First-principles data

DFT-LDA run on NbTa2Mo (space group F-43m, cubic) finished: formation energy from the elements = -0.06 eV per atom